Within r²SCAN+rVV10, CCsF3O (P21/c, No. 14) is found to have an E_f of -2.19 eV per atom.